DFT results

## Nb2Ni3Ir3 (space group Pmmm)
r2SCAN meta-GGA results
energy above the convex hull: 46 meV/atom
cohesive energy of the solid: 6.48 eV/atom
total DOS at the Fermi energy: 0.41 per eV per atom
band-structure Sommerfeld coefficient γ_band: 7.84 mJ/(mol K²)
density ρ: 14.36 g/cm³
formation enthalpy with spin-orbit coupling: -0.450 eV/atom

## Hf3NiAl3Ge2 (space group No. 189)
r2SCAN meta-GGA results
energy above the convex hull: 38 meV/atom
cohesive energy of the solid: 5.32 eV/atom
total DOS at the Fermi energy: 0.40 per eV per atom
band-structure Sommerfeld coefficient γ_band: 8.46 mJ/(mol K²)
density ρ: 9.21 g/cm³
formation enthalpy with spin-orbit coupling: -0.620 eV/atom

## C6H15BrN3NaO3 (space group No. 159)
r2SCAN+rVV10 results
phonon entropy S_ph(50 K): 29 J/(mol K)
phonon entropy S_ph(100 K): 84 J/(mol K)
phonon entropy S_ph(200 K): 191 J/(mol K)
phonon entropy S_ph(298 K): 287 J/(mol K)
phonon entropy S_ph(600 K): 534 J/(mol K)
phonon entropy S_ph(1000 K): 786 J/(mol K)

## amorphous Al50Y38Zr12 oxide
r2SCAN+rVV10 results
remark: a learned potential made the glass
vibrational contribution to the entropy at 300 K: 2.07 k_B per atom
vibrational zero-point energy: 76.2 meV/atom

## CuO2F (space group No. 20), -3% (001) biaxial strain
PBEsol+DMFT results
γ: 2.576 mJ/(mol K²)

## MgZrRhAl (space group F-43m)
r2SCAN meta-GGA results
phonon entropy S_ph(50 K): 7.2 J/(mol K)
phonon entropy S_ph(100 K): 30.8 J/(mol K)
phonon entropy S_ph(200 K): 77.6 J/(mol K)
phonon entropy S_ph(298 K): 111.6 J/(mol K)
phonon entropy S_ph(600 K): 178.0 J/(mol K)
phonon entropy S_ph(1000 K): 228.0 J/(mol K)

## SnP3 (space group R-3m)
r2SCAN meta-GGA results
phonon entropy S_ph(50 K): 11.2 J/(mol K)
phonon entropy S_ph(100 K): 36.0 J/(mol K)
phonon entropy S_ph(200 K): 80.4 J/(mol K)
phonon entropy S_ph(298 K): 114.0 J/(mol K)
phonon entropy S_ph(600 K): 179.2 J/(mol K)
phonon entropy S_ph(1000 K): 229.2 J/(mol K)

## Zn3Ga6Sn (space group No. 36)
r2SCAN meta-GGA results
energy above the convex hull: 112 meV/atom
cohesive energy of the solid: 2.36 eV/atom
total DOS at the Fermi energy: 0.33 per eV per atom
band-structure Sommerfeld coefficient γ_band: 7.7 mJ/(mol K²)
density ρ: 6.50 g/cm³
formation enthalpy with spin-orbit coupling: 0.113 eV/atom

## Ti3Ge (space group No. 59)
r2SCAN meta-GGA results
energy above the convex hull: 66 meV/atom
cohesive energy of the solid: 4.92 eV/atom
total DOS at the Fermi energy: 0.62 per eV per atom
band-structure Sommerfeld coefficient γ_band: 5.80 mJ/(mol K²)
density ρ: 5.61 g/cm³

## amorphous Al0.52Hf0.48O1.74
r2SCAN+rVV10 results
remark: a learned potential made the glass
vibrational contribution to the entropy at 300 K: 2.01 k_B per atom
vibrational zero-point energy: 78.9 meV/atom

## Sc5Ir6Zn (space group Immm)
r2SCAN meta-GGA results
energy above the convex hull: 7 meV/atom
cohesive energy of the solid: 6.34 eV/atom
total DOS at the Fermi energy: 0.29 per eV per atom
band-structure Sommerfeld coefficient γ_band: 8.2 mJ/(mol K²)
density ρ: 12.47 g/cm³
formation enthalpy with spin-orbit coupling: -0.958 eV/atom

## Co3RuIr3 (space group No. 176)
r2SCAN meta-GGA results
energy above the convex hull: 107 meV/atom
cohesive energy of the solid: 5.89 eV/atom
total DOS at the Fermi energy: 1.01 per eV per atom
band-structure Sommerfeld coefficient γ_band: 16.73 mJ/(mol K²)
density ρ: 15.7 g/cm³
formation enthalpy with spin-orbit coupling: 0.077 eV/atom

## Li3In2Se4F (space group No. 8)
PET-MAD, harmonic, at constant volume, on a structure that the potential relaxed and DFT didn't results
harmonic heat capacity at 298 K by a learned potential: 225 J/(mol K)

## La3Cu3Bi4 (space group No. 220)
r2SCAN+rVV10 results
phonon entropy S_ph(50 K): 68 J/(mol K)
phonon entropy S_ph(100 K): 186 J/(mol K)
phonon entropy S_ph(200 K): 341 J/(mol K)
phonon entropy S_ph(298 K): 437 J/(mol K)
phonon entropy S_ph(600 K): 609 J/(mol K)
phonon entropy S_ph(1000 K): 736 J/(mol K)

## MgNiAl2 (space group No. 62)
r2SCAN meta-GGA results
energy above the convex hull: 22 meV/atom
cohesive energy of the solid: 3.77 eV/atom
total DOS at the Fermi energy: 0.22 per eV per atom
band-structure Sommerfeld coefficient γ_band: 2.04 mJ/(mol K²)
density ρ: 3.68 g/cm³

## Sr2Rh3ZnSn4 (space group P-4m2)
r2SCAN meta-GGA results
energy above the convex hull: 75 meV/atom
cohesive energy of the solid: 4.02 eV/atom
total DOS at the Fermi energy: 0.63 per eV per atom
band-structure Sommerfeld coefficient γ_band: 14.8 mJ/(mol K²)
density ρ: 7.51 g/cm³
formation enthalpy with spin-orbit coupling: -0.576 eV/atom

## ScHfRuRh (space group No. 216)
r2SCAN meta-GGA results
energy above the convex hull: 43 meV/atom
cohesive energy of the solid: 6.46 eV/atom
total DOS at the Fermi energy: 0.26 per eV per atom
band-structure Sommerfeld coefficient γ_band: 2.48 mJ/(mol K²)
density ρ: 10.64 g/cm³
formation enthalpy with spin-orbit coupling: -0.929 eV/atom

## VSn2Se6 (space group No. 12), +2% [010] uniaxial strain
PBEsol+DMFT results
γ: 32.796 mJ/(mol K²)

## TiRu3 (space group No. 221)
GGA-PBEsol results
lowest optical-branch frequency at the BZ center (negative for an imaginary mode): 142.7 cm⁻¹
linear CTE α_avg (300 K): 9.570 10⁻⁶/K
average Grüneisen parameter at 300 K: 2.675
molar heat capacity at constant pressure and 300 K: 100.44 J/(mol K)
entropy at 298.15 K: 139.48 J/(mol K)

## Au2RuMoO6 (space group No. 143)
PET-OMat, harmonic, at constant volume, on a structure that the potential relaxed and DFT didn't results
harmonic heat capacity at 298 K by a learned potential: 198 J/(mol K)

## HfPd5Sb (space group No. 123)
r2SCAN meta-GGA results
energy above the convex hull: 26 meV/atom
cohesive energy of the solid: 4.87 eV/atom
total DOS at the Fermi energy: 0.30 per eV per atom
band-structure Sommerfeld coefficient γ_band: 4.90 mJ/(mol K²)
density ρ: 11.37 g/cm³
formation enthalpy with spin-orbit coupling: -0.665 eV/atom

## MoCoPt6 (space group No. 12)
r2SCAN meta-GGA results
energy above the convex hull: 18 meV/atom
cohesive energy of the solid: 5.77 eV/atom
total DOS at the Fermi energy: 0.69 per eV per atom
band-structure Sommerfeld coefficient γ_band: 13.04 mJ/(mol K²)
density ρ: 18.51 g/cm³
formation enthalpy with spin-orbit coupling: -0.198 eV/atom

## Ba2HfOS3 (space group No. 12)
PET-MAD, harmonic, on a structure that the potential relaxed and DFT didn't results
MLIP ratio of the top to the bottom of the first phonon gap (1 if gapless): 1.4
ZPE (MLIP): 35.5 meV/atom
vibrational entropy at 298 K by a learned potential: 233.1 J/(mol K)

## TaNi2 (space group Immm)
r2SCAN meta-GGA results
lowest optical-branch frequency at the BZ center (negative for an imaginary mode): 175.2 cm⁻¹
linear CTE α_avg (300 K): 7.971 10⁻⁶/K
average Grüneisen parameter at 300 K: 1.812
molar heat capacity at constant pressure and 300 K: 72.48 J/(mol K)
entropy at 298.15 K: 99.63 J/(mol K)